Calculated properties

Q: What does r²SCAN+rVV10 with HSE06 band edges give for WTe2 on MoS2 (remark: this method failed a lab check: barrier for holes)?
A: The valence band offset ΔEv (positive if lower in WTe₂) is -1.452 eV.

Task: estimate the r²SCAN+rVV10 with HSE06 band edges result for a BiOBr/GeS heterobilayer (remark: this method failed a lab check: barrier for holes).
Answer: valence band offset ΔEv (positive if lower in BiOBr) 2.457 eV

Task: estimate the r²SCAN+rVV10 with HSE06 band edges result for an In2Se3-up/BiI₃ heterobilayer (remark: this method failed a lab check: barrier for holes).
Answer: valence band offset ΔEv (positive if lower in In₂Se₃-up) 0.052 eV

Task: estimate the r²SCAN+rVV10 with HSE06 band edges result for a W₀.₂₅Mo₀.₇₅S₂/PtSeTe heterobilayer (remark: this method failed a lab check: barrier for holes).
Answer: valence band offset ΔEv (positive if lower in W0.25Mo0.75S2) 1.248 eV